| compound | space group | system | theory | remark | result |
|---|---|---|---|---|---|
| Ga₄HgSb₄Te | R3m, no. 160 | - | r2SCAN+rVV10 | - | C_V,m at 50 K 103 J/(mol K); C_V,m at 100 K 179 J/(mol K); C_V,m at 200 K 227 J/(mol K); C_V,m at 298 K 239 J/(mol K); C_V,m at 600 K 247 J/(mol K); C_V,m at 1000 K 248 J/(mol K) |
| Sc₆SbSe₅ | C2/m, no. 12 | - | r²SCAN | - | convex hull distance ΔE_hull 41 meV atom⁻¹; E_coh 4.96 eV atom⁻¹; density of states at the Fermi level 0.55 per eV per atom; γ_bare 15.6 mJ/(mol K²); calculated density 5.13 g/cm³; formation energy with SOC -1.679 eV atom⁻¹ |
| La3BiAsO | P21/m | - | r2SCAN+rVV10 | - | convex hull distance ΔE_hull 48 meV atom⁻¹; E_coh 5.60 eV atom⁻¹; density of states at the Fermi level 0.41 per eV per atom; γ_bare 5.82 mJ/(mol K²); calculated density 6.52 g/cm³; formation energy with SOC -2.068 eV atom⁻¹ |
| AgSeS | P2/m | - | r²SCAN | - | convex hull distance ΔE_hull 15 meV atom⁻¹; E_coh 2.85 eV atom⁻¹; density of states at the Fermi level 0.44 per eV per atom; γ_bare 3.12 mJ/(mol K²); calculated density 5.52 g/cm³ |
| Cu₄BaGe₂ | Cmmm, no. 65 | - | r²SCAN | - | convex hull distance ΔE_hull 72 meV atom⁻¹; E_coh 3.82 eV atom⁻¹; density of states at the Fermi level 0.40 per eV per atom; γ_bare 6.51 mJ/(mol K²); calculated density 6.87 g/cm³ |
| Ga₃InCu₄La₂ | P4̄m2, no. 115 | - | r²SCAN | - | convex hull distance ΔE_hull 21 meV atom⁻¹; E_coh 3.89 eV atom⁻¹; density of states at the Fermi level 0.56 per eV per atom; γ_bare 13.2 mJ/(mol K²); calculated density 7.44 g/cm³ |
| Ga₂Co₂Ba | I4/mmm, no. 139 | - | PBEsol+DMFT | - | linear specific heat coefficient γ 6.350 mJ/(mol K²) |
| B2PSb | I-42d | - | PET-OMAD-S (machine-learned potential) | - | lowest zone-centre optic mode frequency (negative when imaginary) 144.8 cm⁻¹; average linear thermal expansion coefficient at 300 K 2.704 ppm/°C; in-plane (⊥ c) coefficient of linear thermal expansion at 300 K -2.186 ppm/°C; linear thermal expansivity along c at 300 K 12.48 ppm/°C; Grüneisen γ(300 K) 0.552; isobaric heat capacity at 300 K 68.24 J/(mol K) |
| GaPdRhNi | F4̄3m, no. 216 | - | r²SCAN | - | convex hull distance ΔE_hull 69 meV atom⁻¹; E_coh 4.64 eV atom⁻¹; density of states at the Fermi level 0.97 per eV per atom; γ_bare 9.12 mJ/(mol K²); calculated density 10.61 g/cm³ |
| AlMnVB₂ | Amm2, no. 38 | - | r²SCAN | - | convex hull distance ΔE_hull 81 meV atom⁻¹; E_coh 5.30 eV atom⁻¹; density of states at the Fermi level 0.53 per eV per atom; γ_bare 6.20 mJ/(mol K²); calculated density 5.15 g/cm³ |
| Au₃Ir₃Mo₂ | Pmmn, no. 59 | - | PBEsol+DMFT | - | linear specific heat coefficient γ 12.864 mJ/(mol K²) |
| amorphous germanium-antimony-tellurium-sulfur (16 at.% Ge, 19 at.% Sb, 22 at.% Te and 43 at.% S) | - | - | r2SCAN+rVV10 | a learned potential made the glass | phonon contribution to the entropy at 300 K 4.64 k_B per atom; zero-point energy (ZPE) 31.6 meV atom⁻¹ |
| GaNiCoMg | F4̄3m, no. 216 | - | r²SCAN | - | convex hull distance ΔE_hull 94 meV atom⁻¹; E_coh 3.68 eV atom⁻¹; density of states at the Fermi level 0.29 per eV per atom; γ_bare 2.76 mJ/(mol K²); calculated density 6.98 g/cm³ |
| BiPt₂Er₅ | I4/mcm, no. 140 | - | r²SCAN | 4f levels left out | convex hull distance ΔE_hull 14 meV atom⁻¹; density of states at the Fermi level 0.73 per eV per atom; γ_bare 13.84 mJ/(mol K²); calculated density 11.85 g/cm³; formation energy with SOC -1.051 eV atom⁻¹ |
| ScSr₈ | I4/mmm, no. 139 | - | r²SCAN | - | convex hull distance ΔE_hull 130 meV atom⁻¹; E_coh 1.91 eV atom⁻¹; density of states at the Fermi level 1.13 per eV per atom; γ_bare 24.03 mJ/(mol K²); calculated density 2.64 g/cm³ |
| Al₂SrSe₂S₂ | Cccm, no. 66 | - | r2SCAN+rVV10 | - | phonon entropy at 50 K 23.8 J/(mol K); phonon entropy at 100 K 72.1 J/(mol K); phonon entropy at 200 K 153.3 J/(mol K); phonon entropy at 298 K 212.1 J/(mol K); phonon entropy at 600 K 326.2 J/(mol K); phonon entropy at 1000 K 413.7 J/(mol K) |
| SnIn₂CaTe₄ | P2/m, no. 10 | - | r2SCAN+rVV10 | - | convex hull distance ΔE_hull 96 meV atom⁻¹; E_coh 3.30 eV atom⁻¹; density of states at the Fermi level 0.49 per eV per atom; γ_bare 9.20 mJ/(mol K²); calculated density 6.02 g/cm³; formation energy with SOC -0.669 eV atom⁻¹ |
| Y11Ni4Al9 | Cmmm | - | r²SCAN | - | convex hull distance ΔE_hull 7 meV atom⁻¹; E_coh 4.51 eV atom⁻¹; density of states at the Fermi level 0.46 per eV per atom; γ_bare 25.9 mJ/(mol K²); calculated density 4.67 g/cm³ |
| NiSrBaSbO₆ | F4̄3m, no. 216 | (001) plane strained biaxially by +1% | PBEsol+DMFT | - | linear specific heat coefficient γ 11.06 mJ/(mol K²) |
| Ni4SeO3 | I-42m | - | PBEsol+DMFT | - | linear specific heat coefficient γ 60.544 mJ/(mol K²) |
| AlNiY | Pnma, no. 62 | - | r²SCAN | - | convex hull distance ΔE_hull 0.0 meV atom⁻¹; E_coh 4.72 eV atom⁻¹; density of states at the Fermi level 0.50 per eV per atom; γ_bare 3.51 mJ/(mol K²); calculated density 5.36 g/cm³ |
| CuBa₂O₄ | I4/mmm, no. 139 | (001)-oriented surface, 6.4-Å-thick slab | PBEsol+DMFT | - | linear specific heat coefficient γ 2.394 mJ/(mol K²) |
| In₃CuPd₂Mg₃ | P6̄2m, no. 189 | - | r²SCAN | - | convex hull distance ΔE_hull 20 meV atom⁻¹; E_coh 3.11 eV atom⁻¹; density of states at the Fermi level 0.33 per eV per atom; γ_bare 6.93 mJ/(mol K²); calculated density 7.01 g/cm³ |
| GaNbTiC | P6₃mc, no. 186 | - | r²SCAN | - | convex hull distance ΔE_hull 0.0 meV atom⁻¹; E_coh 6.15 eV atom⁻¹; density of states at the Fermi level 0.28 per eV per atom; γ_bare 2.64 mJ/(mol K²); calculated density 6.61 g/cm³ |
| PdCuZn2 | P4/mmm | - | r²SCAN | - | convex hull distance ΔE_hull 15 meV atom⁻¹; E_coh 3.07 eV atom⁻¹; density of states at the Fermi level 0.34 per eV per atom; γ_bare 3.24 mJ/(mol K²); calculated density 9.40 g/cm³ |
| Ti4GaSi | P4/mcc | - | r²SCAN | - | convex hull distance ΔE_hull 49 meV atom⁻¹; E_coh 4.91 eV atom⁻¹; density of states at the Fermi level 0.72 per eV per atom; γ_bare 10.20 mJ/(mol K²); calculated density 5.03 g/cm³ |
| YZnIn | P-6m2 | - | r²SCAN | - | convex hull distance ΔE_hull 56 meV atom⁻¹; E_coh 3.20 eV atom⁻¹; density of states at the Fermi level 0.54 per eV per atom; γ_bare 3.84 mJ/(mol K²); calculated density 6.60 g/cm³ |
| ScFeTeO₆ | P4₂nm, no. 102 | - | r2SCAN+U | - | phonon entropy at 50 K 5.4 J/(mol K); phonon entropy at 100 K 27.9 J/(mol K); phonon entropy at 200 K 89.1 J/(mol K); phonon entropy at 298 K 147.6 J/(mol K); phonon entropy at 600 K 279.0 J/(mol K); phonon entropy at 1000 K 387.9 J/(mol K) |
| AuSr₂Ba₂ | P4/mmm, no. 123 | - | r²SCAN | - | convex hull distance ΔE_hull 14 meV atom⁻¹; E_coh 2.57 eV atom⁻¹; density of states at the Fermi level 0.84 per eV per atom; γ_bare 9.90 mJ/(mol K²); calculated density 4.18 g/cm³; formation energy with SOC -0.350 eV atom⁻¹ |
| In₆Mg₂Sr | Immm, no. 71 | - | r²SCAN | - | convex hull distance ΔE_hull 40 meV atom⁻¹; E_coh 2.43 eV atom⁻¹; density of states at the Fermi level 0.32 per eV per atom; γ_bare 6.75 mJ/(mol K²); calculated density 5.53 g/cm³ |
| Al₂B₅ | C2/m, no. 12 | - | PET-MAD, harmonic, on a structure that the potential relaxed and DFT didn't | - | upper-to-lower edge frequency ratio of the lowest phonon band gap (machine-learning potential, 1 if no gap) 1; E_ZP (ML potential) 101.4 meV atom⁻¹; MLIP vibrational entropy S_vib at 298 K 71.4 J/(mol K) |
| Al₆AgCu₅ | P2/m, no. 10 | - | r²SCAN | - | convex hull distance ΔE_hull 84 meV atom⁻¹; E_coh 3.79 eV atom⁻¹; density of states at the Fermi level 0.23 per eV per atom; γ_bare 6.4 mJ/(mol K²); calculated density 5.99 g/cm³ |